First-principles data

When RuMn2Si in F-43m, No. 216 is calculated with DFT (r2SCAN) (remark: without LO-TO splitting), the highest phonon wavenumber at q = 0 (without LO–TO splitting) is 315 cm⁻¹.
We ran DFT (r2SCAN) on GaZnCa2 in Fm-3m, No. 225 (remark: metallic, and in good metals electrons carry most of the heat) and found that its ratio of bulk to shear moduli (K/G) is 1.50, its P-wave velocity V_P is 4.55 km/s, its S-wave velocity V_S is 2.70 km/s, its average speed of sound is 2.99 km/s, its T_Debye is 307 K and its amorphous limit of the lattice thermal conductivity is 0.66 W m⁻¹ K⁻¹.
We ran r2SCAN + SOC on Tl2RhF5 in C2/c and found that its r2SCAN+SOC band gap is 1.30 eV.
When K2Se3 in Cmc2_1, No. 36 is calculated with r2SCAN+rVV10, the theoretical electronic band gap is 0.93 eV.
We ran r2SCAN and PBEsol+U on Cr2MnS4 in C2/m, No. 12 and found that its low-frequency dielectric constant is 16.5.
When Sc5AgTe8 in F-43m, No. 216 is calculated with r2SCAN+rVV10, the ΔE_hull is 65 meV atom⁻¹, the cohesive energy of the solid is 4.39 eV/atom, the D_calc is 5.12 g/cm3 and the E_form (SOC) is -1.222 eV/atom.
We ran hybrid DFT (HSE06) on RhAg4 in I4/m (+1.2% uniaxial strain along [001]) and found that its minimum optical phonon frequency ω_min at the Γ point (imaginary modes negative) is 103.7 cm⁻¹.
When ZnPt8K2 in R-3m, No. 166 is calculated with DFT (r2SCAN), the magnetic moment per atom is 0.00 μ_B/atom.
When CrHgSeO6 in C2, No. 5 is calculated with DFT (r2SCAN), the m_e* at 10° from [101] is 2.6 m0, the effective electron mass in the b direction is 5.3 m0 and the m_e* at 9° from [10−1] is 15 m0.
When AlAuHf2 in P4/mmm, No. 123 is calculated with DFT (r2SCAN), the bandwidth of hyperbolic dispersion is 0.00 eV and the ⟨ε_2^inter⟩ (800–2500 nm) is 38.
When Sr4SeS3 in C2/m is calculated with r2SCAN and r2SCAN+rVV10, the low-frequency dielectric constant is 10.2.
When cubic ZrO2 (111) covered by TaBO4 (100) is calculated with r2SCAN+rVV10, the ideal work of separation is 1.34 J/m^2, the closest atomic contact across the interface is 1.87 angstrom and the interface dipole Δ is 1.39 eV.